- NaCaP [P4/nmm]: DFT-r2SCAN bulk modulus K 45 GPa
- AuCuSb [F4̄3m]: optB88-vdW bulk modulus K 81 GPa
- ZnInGaSe₂STe [P1]: DFT-PBEsol bulk modulus K 37 GPa
- Co₄Ni₂Pt₃ [C2/m]: PET-OMat-S (machine-learned potential) bulk modulus K 208 GPa
- LaCuAgIn [F4̄3m]: DFT-r2SCAN bulk modulus K 75 GPa
- Fe₂Pt₃Al [P3̄m1]: DFT-r2SCAN bulk modulus K 206 GPa
- LaGaIrO₆ [P3̄1c]: DFT-r2SCAN bulk modulus K 145 GPa
- benjaminite Ag₃Bi₇S₁₂: DFT-r2SCAN bulk modulus K 43 GPa
- 6H-PbI2 [P3m1]: r2SCAN+rVV10 bulk modulus K 14 GPa; vs experimental value: PbI2 (P-3m1): bulk modulus = 15.3 GPa
- Li₂Bi₄Se₇ [P3̄m1]: r2SCAN+rVV10 bulk modulus K 36 GPa
- δ1-molybdenum mononitride: DFT-r2SCAN bulk modulus K 371 GPa; vs experimental value: MoN (δ, hexagonal): bulk modulus = 345 GPa
- NiMnFeS₃ [P2₁/m]: r2SCAN+rVV10 bulk modulus K 34 GPa